r²SCAN+SOC run on La4O8Si in Pnma, no. 62 finished: r2SCAN gap with the coupling = 4.54 eV
r²SCAN+SOC run on C13H15N5O2S in P-1, no. 2 finished: r2SCAN gap with the coupling = 3.15 eV
r²SCAN+SOC run on Ac3InO8Rb4 in R-3m, no. 166 finished: r2SCAN gap with the coupling = 1.78 eV
r²SCAN+SOC run on Rb5O2Br in Cmcm finished: r2SCAN gap with the coupling = 0.92 eV